Computed values

At the hybrid DFT (HSE06) level, Fr2CoO3 (space group Cmcm, No. 63) shows a theoretical band-gap energy of 3.00 eV.